- NiPdAs4 (P21/c): DFT-r2SCAN average atomic basin volume of nickel from Bader analysis 11.9 Å3, average atomic basin volume of palladium from Bader analysis 16.6 Å3, average atomic basin volume of arsenic from Bader analysis 18.5 Å3
- Mg₄AuSn₂ (Cmmm): DFT-r2SCAN average atomic basin volume of magnesium from Bader analysis 7.4 Å3, average atomic basin volume of gold from Bader analysis 42.6 Å3, average atomic basin volume of tin from Bader analysis 42.8 Å3
- Ta₂NbBe₉ (R-3m): DFT-r2SCAN average atomic basin volume of tantalum from Bader analysis 17.1 Å3, average atomic basin volume of niobium from Bader analysis 15.9 Å3, average atomic basin volume of beryllium from Bader analysis 8.4 Å3
- EuMgZn (P-62m): DFT-r2SCAN average atomic basin volume of europium from Bader analysis 24.0 Å3, average atomic basin volume of magnesium from Bader analysis 12.6 Å3, average atomic basin volume of zinc from Bader analysis 39.2 Å3
- SrV₁₃O₁₈ (P1): r²SCAN+U average atomic basin volume of strontium from Bader analysis 18.8 Å3, average atomic basin volume of vanadium from Bader analysis 8.2 Å3, average atomic basin volume of oxygen from Bader analysis 11.9 Å3
- CsPbPuCl₆ (C2): r²SCAN+U average atomic basin volume of cesium from Bader analysis 40.5 Å3, average atomic basin volume of lead from Bader analysis 24.7 Å3, average atomic basin volume of plutonium from Bader analysis 20.7 Å3, average atomic basin volume of chlorine from Bader analysis 36.3 Å3
- Y₂HfPt₃Si₄ (P-4m2): DFT-r2SCAN average atomic basin volume of yttrium from Bader analysis 15.3 Å3, average atomic basin volume of hafnium from Bader analysis 14.3 Å3, average atomic basin volume of platinum from Bader analysis 25.6 Å3, average atomic basin volume of silicon from Bader analysis 14.7 Å3
- rubidium hexafluorocobaltate(III) (Rb₃CoF₆) (P-1): r²SCAN+U average atomic basin volume of rubidium from Bader analysis 25.9 Å3, average atomic basin volume of cobalt from Bader analysis 7.2 Å3, average atomic basin volume of fluorine from Bader analysis 16.1 Å3
- C₇H₈BrNO₂ (P2₁/c): r²SCAN+rVV10 average atomic basin volume of carbon from Bader analysis 9.9 Å3, average atomic basin volume of hydrogen from Bader analysis 4.4 Å3, average atomic basin volume of oxygen from Bader analysis 16.6 Å3, average atomic basin volume of nitrogen from Bader analysis 12.9 Å3, average atomic basin volume of bromine from Bader analysis 39.8 Å3
- YSb3 (Pmm2): r²SCAN+rVV10 average atomic basin volume of yttrium from Bader analysis 17.2 Å3, average atomic basin volume of antimony from Bader analysis 34.4 Å3
- FeNi₂ (Cmcm): DFT-r2SCAN average atomic basin volume of iron from Bader analysis 10.9 Å3, average atomic basin volume of nickel from Bader analysis 11.1 Å3
- La₄CoIn (C2/m): DFT-r2SCAN average atomic basin volume of lanthanum from Bader analysis 29.0 Å3, average atomic basin volume of cobalt from Bader analysis 21.1 Å3, average atomic basin volume of indium from Bader analysis 43.2 Å3
- Li₂SiSeS₂ (Cmc2₁): DFT-r2SCAN average atomic basin volume of lithium from Bader analysis 3.8 Å3, average atomic basin volume of silicon from Bader analysis 7.0 Å3, average atomic basin volume of selenium from Bader analysis 35.8 Å3, average atomic basin volume of sulfur from Bader analysis 37.0 Å3
- La₂RuP (Amm2): DFT-r2SCAN average atomic basin volume of lanthanum from Bader analysis 23.4 Å3, average atomic basin volume of ruthenium from Bader analysis 25.1 Å3, average atomic basin volume of phosphorus from Bader analysis 24.2 Å3
- RbCuPuTe₃ (Cmcm): r²SCAN+rVV10 average atomic basin volume of rubidium from Bader analysis 28.6 Å3, average atomic basin volume of copper from Bader analysis 16.4 Å3, average atomic basin volume of plutonium from Bader analysis 21.5 Å3, average atomic basin volume of tellurium from Bader analysis 43.5 Å3
- ReP₃ (Pnma): DFT-r2SCAN average atomic basin volume of rhenium from Bader analysis 15.6 Å3, average atomic basin volume of phosphorus from Bader analysis 15.5 Å3
- Ba₃AlN₃ (P6₃/m): DFT-r2SCAN average atomic basin volume of barium from Bader analysis 29.4 Å3, average atomic basin volume of aluminum from Bader analysis 6.3 Å3, average atomic basin volume of nitrogen from Bader analysis 22.6 Å3
- Ca₈Cr₃N₈ (C2/m): DFT-r2SCAN average atomic basin volume of calcium from Bader analysis 13.3 Å3, average atomic basin volume of chromium from Bader analysis 19.4 Å3, average atomic basin volume of nitrogen from Bader analysis 17.7 Å3
- BaSrZr₂O₆ (Cmmm): DFT-r2SCAN average atomic basin volume of barium from Bader analysis 22.1 Å3, average atomic basin volume of strontium from Bader analysis 17.4 Å3, average atomic basin volume of zirconium from Bader analysis 9.8 Å3, average atomic basin volume of oxygen from Bader analysis 14.3 Å3
- Y₂CuAuSn₂ (Pm): DFT-r2SCAN average atomic basin volume of yttrium from Bader analysis 16.3 Å3, average atomic basin volume of copper from Bader analysis 19.8 Å3, average atomic basin volume of gold from Bader analysis 28.7 Å3, average atomic basin volume of tin from Bader analysis 30.8 Å3
- Ga₂ZrF₆ (C2/m): r²SCAN+rVV10 average atomic basin volume of gallium from Bader analysis 22.9 Å3, average atomic basin volume of zirconium from Bader analysis 9.9 Å3, average atomic basin volume of fluorine from Bader analysis 16.2 Å3
- ScMg₂Al (Pmmm): DFT-r2SCAN average atomic basin volume of scandium from Bader analysis 14.5 Å3, average atomic basin volume of magnesium from Bader analysis 13.1 Å3, average atomic basin volume of aluminum from Bader analysis 41.4 Å3
- Rb₂Cr₂NpS₆ (C2/m): DFT-r2SCAN average atomic basin volume of rubidium from Bader analysis 27.6 Å3, average atomic basin volume of chromium from Bader analysis 10.1 Å3, average atomic basin volume of neptunium from Bader analysis 18.9 Å3, average atomic basin volume of sulfur from Bader analysis 28.5 Å3
- Sr6Ge2N (P21/c): DFT-r2SCAN average atomic basin volume of strontium from Bader analysis 24.0 Å3, average atomic basin volume of germanium from Bader analysis 57.5 Å3, average atomic basin volume of nitrogen from Bader analysis 21.1 Å3